First-principles data

Crystal	Symmetry	Functional	Field gradient Vzz (Ag) [×10²¹ V/m²]	Field gradient's asymmetry (Ag)	Field gradient Vzz (Cr) [×10²¹ V/m²]	Field gradient's asymmetry (Cr)	Quadrupole coupling size (Cr) [MHz]	Highest NQR line (Cr) [MHz]
AgCrSe<sub>2</sub>	R-3m	r2SCAN meta-GGA	-19.2	0.00	1.22	0.00	4.43	2.22